First-principles data

Task: estimate the r²SCAN+rVV10 result for TiNb₂S₆ [P3̄m1, no. 164].
Answer: magnetic moment per formula unit 0.00 μB

Q: What does DFT-r2SCAN give for Mn3GaVSe8 [R3m] (remark: doubtful; other calculations of this phase find no net moment)?
A: The magnetic moment per formula unit is 7.00 μB.

Q: What does optB86b-vdW give for HgSe₆Br₂ [C2/m, no. 12]?
A: The magnetic moment per formula unit is 0.00 μB.

Task: estimate the DFT-r2SCAN result for LaPt₄Sn₁₂ [Im3̄, no. 204].
Answer: magnetic moment per formula unit 0.00 μB

Q: What does DFT-r2SCAN give for Au₃Ga₂Sn [P6₃/mmc, no. 194]?
A: The magnetic moment per formula unit is 0.00 μB.

Task: estimate the DFT-PBEsol result for CuCdSn₂O₆ [R3, no. 146] (remark: another spin order may be lower).
Answer: magnetic moment per formula unit 1.0 μB

Q: What does r²SCAN+rVV10 give for Cu₄S₅ [R3m, no. 160]?
A: The magnetic moment per formula unit is 0.00 μB.

Q: What does r²SCAN+rVV10 give for Na₂GdCl₅ [Pnma, no. 62] (remark: the magnetic order is undecided)?
A: The magnetic moment per formula unit is 7.00 μB.

Task: estimate the DFT-r2SCAN result for Hf2TaAlC2 [P63/mmc].
Answer: magnetic moment per formula unit 0.00 μB

Task: estimate the DFT-r2SCAN result for Ti₅N₄ [I4/m, no. 87] (remark: the magnetic order is undecided).
Answer: magnetic moment per formula unit 0.00 μB

Task: estimate the DFT-PBEsol result for CaLaFe4Pb4 [P4/mmm] (remark: another spin order may be lower).
Answer: magnetic moment per formula unit 10.02 μB

Q: What does vdW-DF-cx give for ReTcSe2S2 [P-1]?
A: The magnetic moment per formula unit is 0.00 μB.

Task: estimate the DFT-r2SCAN result for LiAl2O3F [R-3m].
Answer: magnetic moment per formula unit 0.00 μB

Task: estimate the DFT-PBE result for Hf₃Mo₂Ir₃ [P6₃/mcm, no. 193].
Answer: magnetic moment per formula unit 0.00 μB

Q: What does DFT-r2SCAN give for Y₅NiS₄ [C2/m, no. 12]?
A: The magnetic moment per formula unit is 0.00 μB.

Q: What does r²SCAN+rVV10 give for Li₂CaSe₂ [P3̄m1, no. 164]?
A: The magnetic moment per formula unit is 0.00 μB.

Task: estimate the r²SCAN+U result for LiMnPO₄ [Pna2₁, no. 33].
Answer: magnetic moment per formula unit 0.00 μB

Q: What does r²SCAN+SOC give for VPtSSe₃ [P3m1, no. 156] (remark: another spin order may be lower)?
A: The magnetic moment per formula unit is 1.23 μB.

Task: estimate the r²SCAN+U result for Li₄Fe₅MoO₁₀ [P1̄, no. 2] (remark: the magnetic order is undecided).
Answer: magnetic moment per formula unit 0.00 μB

Task: estimate the r²SCAN+U result for CsPuTaO₆ [Imma, no. 74].
Answer: magnetic moment per formula unit 0.00 μB

Task: estimate the DFT-PBE result for Gd3V2B10 [P6/mmm].
Answer: magnetic moment per formula unit 0.00 μB

Task: estimate the SCAN result for Co₃Ni₅B₄ [Amm2, no. 38] (remark: another spin order may be lower).
Answer: magnetic moment per formula unit 4.95 μB

Task: estimate the DFT-r2SCAN result for Sc₃Be₂Si₄ [C2/m, no. 12].
Answer: magnetic moment per formula unit 0.00 μB

Q: What does DFT-r2SCAN give for Sr₂V₂AsO₃ [P4/nmm, no. 129]?
A: The magnetic moment per formula unit is 0.00 μB.

Q: What does LAK give for Nb₂WCrN₄ [Pmm2, no. 25] (remark: another spin order may be lower)?
A: The magnetic moment per formula unit is 1.90 μB.

Q: What does r²SCAN+D4 give for PSCl₃ [P6₃mc, no. 186]?
A: The magnetic moment per formula unit is 0.00 μB.

Task: estimate the r²SCAN+U result for In2MoO5 [I-4].
Answer: magnetic moment per formula unit 2.0 μB

Task: estimate the DFT-PBEsol result for Ti2MnAl [F-43m].
Answer: magnetic moment per formula unit 0.00 μB

Q: What does r²SCAN+U give for MnVOF₅ [P1, no. 1]?
A: The magnetic moment per formula unit is 5.00 μB.

Q: What does DFT-PBEsol give for Sc₈As₄S₃ [C2/m, no. 12]?
A: The magnetic moment per formula unit is 0.00 μB.

Task: estimate the DFT-PBEsol result for Mn₂SnNi₉ [P3̄m1, no. 164] (remark: another spin order may be lower).
Answer: magnetic moment per formula unit 9.37 μB

Task: estimate the r²SCAN+rVV10 result for Al₇Cr₃Te₁₄ [R3̄, no. 148] (remark: the magnetic order is undecided).
Answer: magnetic moment per formula unit 11.00 μB